Calculations on Zn2TeS (space group P-4m2) with LDA yield an average volume per atom of 22.4 Å³/atom.
Calculations on Ti5Mn7H3 (space group P3) with r2SCAN yield a density ρ of 5.64 g/cc, an atomisation energy per atom of 3.71 eV atom⁻¹ and an electronic density of states at the Fermi level N(EF) of 0.56 per eV per atom.